{"formula": "YLuAl2O6", "sg": "I-42m, tetragonal", "xc": "MACE-MPA-0+D3(BJ) (machine-learned potential)", "unit-cell volume (Z = 2) [Å³]": 197.9, "volume per atom [Å³]": 9.893}
{"formula": "Y2Pt6B", "sg": "Fm-3m, cubic", "xc": "GGA-PBEsol", "unit cell volume [Å³]": 575.9, "number of formula units Z": 4}